orthorhombic AlCd$_2$NO$_2$ (Cmc2$_1$) by GGA-PBEsol (remark: doubtful) → mean electronic dielectric constant ε$_∞$ 5.604, n$_∞$ (orientational average) 2.367
tetragonal La$_3$ScZn$_4$ (P4/mmm), Sc-site Ti (TiSc), 1 out of 4 by GGA-PBEsol → density of states within about 0.4 eV of the Fermi energy 0.990 states/eV per atom
orthorhombic CaInPt (Pnma) by r²SCAN → ρλ figure of merit along the worst transport axis 24.5 ×10⁻¹⁶ Ω m²
LaMg2Sb2 (P-3m1) by Eliashberg theory (on r2SCAN's linear response, with PBEsol's spin-orbit correction) → r2SCAN electronic specific heat coefficient γ, including any spin-orbit correction 6.77 mJ/(mol K²), T$_c$ (anisotropic Eliashberg, r2SCAN, any SOC correction included) 0.4 K, dimensionless e-ph coupling constant 0.44, T$_c$ (isotropic Migdal–Eliashberg) 0.4 K, clean-limit λ$_L$ (r2SCAN, SOC-corrected where applicable) 74 nm, ξ$_{clean}$ (r²SCAN, incl. spin-orbit coupling correction, if any) 1442 nm